| compound | symmetry | method | result | experimental value |
|---|---|---|---|---|
| BBa3O12P3 | Ibca, No. 73 | r2SCAN | effective mass of holes in the b direction 5.1 m_0; hole mass along the a-axis 23 m_0 | - |
| CCaCsFO3 | P-62m, No. 189 | r2SCAN | hole eff. mass (ab plane) 5.2 m_0; m*h,∥c 21 m_0 | - |
| CsErHgS3 | Cmcm | r2SCAN+rVV10 | hole mass along the a-axis 0.42 m_0; m*h,∥c 1.6 m_0; effective mass of holes in the b direction 9.9 m_0 | - |
| Ba2BiO11PV2 | P21/c, No. 14 | r2SCAN | hole effective mass at 2° from the c axis 8.4 m_0; effective mass of holes in the b direction 10 m_0 | - |
| La3NOS2 | C2/m, No. 12 | r2SCAN | effective mass of holes in the b direction 2.9 m_0; hole effective mass at 12° from the c axis 3.9 m_0; hole effective mass at 12° from the normal to the bc plane 7.7 m_0 | - |
| PbSe | I4/mmm, No. 139 | r2SCAN+rVV10 | hole eff. mass (ab plane) 0.19 m_0; m*h,∥c 0.61 m_0 | PbSe (halite, Fm-3m): hole mass = 0.34 m_e |
| KMoO6Te | P-31c, No. 163 | r2SCAN | hole eff. mass (ab plane) 1.5 m_0 | - |
| Ac2Ba3N6Pu | C2/m, No. 12 | r2SCAN | hole effective mass along a direction 5° from [10−1] 0.64 m_0; hole effective mass along a direction 4° from [101] 0.94 m_0; effective mass of holes in the b direction 1.2 m_0 | - |
| CdCe2N2Se2 | P42/nmc, No. 137 | r2SCAN | hole eff. mass (ab plane) 0.70 m_0; m*h,∥c 1.4 m_0 | - |
| BaI2O6 | C2/c, No. 15 | r2SCAN | m*h,∥c 1.1 m_0; hole effective mass along a* 7.8 m_0; effective mass of holes in the b direction 8.1 m_0 | - |
| O12Ra4Ru3Zr | R-3m, No. 166 | r2SCAN | hole eff. mass (ab plane) 12 m_0; m*h,∥c 7.3 m_0 | - |
| K2BiInO4 | P2/m | r2SCAN | hole effective mass at 2° from the a axis 0.89 m_0; effective mass of holes in the b direction 2.9 m_0; mh at 2° to the (001) plane normal 4.6 m_0 | - |
| CCs3O8V | Cm, No. 8 | r2SCAN | mh at 9° to the (001) plane normal 16 m_0; effective mass of holes in the b direction 32 m_0 | - |
| Bi4S7Sn | Cm, No. 8 | r2SCAN+rVV10 | hole effective mass at 2° from the c axis 0.46 m_0; effective mass of holes in the b direction 0.82 m_0; hole effective mass at 2° from the normal to the bc plane 1.2 m_0 | - |
| CsF6NaSe | P312, No. 149 | r2SCAN | hole eff. mass (ab plane) 14 m_0; m*h,∥c 10 m_0 | - |
| AcAsCoO6 | C2, No. 5 | r2SCAN+U | hole effective mass at 20° from the c axis 3.1 m_0; effective mass of holes in the b direction 4.4 m_0; hole effective mass at 20° from the normal to the bc plane 10 m_0 | - |
| Br4Cs10O3 | I4/mmm, No. 139 | r2SCAN+rVV10 | hole eff. mass (ab plane) 0.94 m_0 | - |
| Ba5F19Fe3 | I4/m, No. 87 | r2SCAN+U | m*h,∥c 9.9 m_0 | - |
| monoclinic HfO2 | P21/c, No. 14 | r2SCAN | effective mass of holes in the b direction 1.5 m_0; m*h,∥c 2.2 m_0; hole effective mass along a* 15 m_0 | - |
| Cu2Fr2HfSe4 | C222, No. 21 | r2SCAN+rVV10 | effective mass of holes in the b direction 2.4 m_0; hole mass along the a-axis 3.2 m_0; m*h,∥c 5.7 m_0 | - |
| B2MgO6Pb2 | C2/m, No. 12 | r2SCAN | hole effective mass at 2° from the a axis 0.61 m_0; effective mass of holes in the b direction 0.98 m_0; mh at 2° to the (001) plane normal 2.3 m_0 | - |
| rutile GeO2 | P42/mnm | r2SCAN | hole eff. mass (ab plane) 1.2 m_0; m*h,∥c 1.9 m_0 | - |
| ordered FeAs0.5P1.5 | Pm, No. 6 | r2SCAN | hole effective mass at 23° from the a axis 1.3 m_0; hole effective mass along a direction 18° from [101] 1.8 m_0; effective mass of holes in the b direction 2.2 m_0 | - |
| Na2Zn(SeO4)2·2H2O | P-1, No. 2 | r2SCAN | hole effective mass along a direction 16° from [1−1−1] 1.9 m_0; effective hole mass at 19 degrees from the direction perpendicular to the a–c plane 4.2 m_0; hole effective mass along a direction 14° from [101] 8.8 m_0 | - |
| HgO6PdTe | P-31c, No. 163 | r2SCAN | hole eff. mass (ab plane) 3.2 m_0; m*h,∥c 2.3 m_0 | - |
| MgO3Sn | I4/mcm, No. 140 | r2SCAN | hole eff. mass (ab plane) 1.6 m_0 | - |
| F9Fe2Ra2Rb | P1, No. 1 | r2SCAN+U | hole effective mass at 5° from the b axis 40 m_0 | - |
| Co3Se4O10Cl2 | C2/m | r2SCAN+U | mh at 8° to the (001) plane normal 1.7 m_0; effective mass of holes in the b direction 2.1 m_0; hole effective mass at 8° from the a axis 8.9 m_0 | - |
| Ba3Fe2O6 | I4/mmm, No. 139 | r2SCAN+U | hole eff. mass (ab plane) 0.93 m_0 | - |
| GdGe2MnO7 | Cmme, No. 67 | r2SCAN+U | m*h,∥c 1.4 m_0; effective mass of holes in the b direction 2.1 m_0; hole mass along the a-axis 11 m_0 | - |
| C12H13NO | P21, No. 4 | r2SCAN+rVV10 | hole effective mass at 3° from the a axis 1.2 m_0; mh at 3° to the (001) plane normal 14 m_0 | - |
| Cl2FGeTl | P21/m, No. 11 | r2SCAN+rVV10 | hole effective mass along a direction 7° from [101] 1.8 m_0; effective mass of holes in the b direction 4.0 m_0; hole effective mass along a direction 17° from [10−1] 4.4 m_0 | - |